Computed values

Compound & Symmetry & Functional & Remark & Total magnetic moment [μB per formula unit] \\
\hline
quaternary Heusler MnFeCoGa & F-43m & r²SCAN & the magnetic order is undecided & 0.00 \\